Computed values

Crystal & Space group & Method & Maximum electronic contribution to the Pockels coefficient [pm/V] \\
\hline
barium silver rhodium fluoride BaAgRhF$_{6}$ & No. 149 & r2SCAN & 0.88 \\
SrIn$_{2}$As$_{2}$O$_{7}$ & No. 155 & r2SCAN & 1.05 \\
AgInTeS & No. 24 & r²SCAN and r²SCAN+rVV10 & 3.03 \\
NaTb(SO$_{4}$)$_{2}$·H$_{2}$O & No. 152 & r2SCAN & 0.00 \\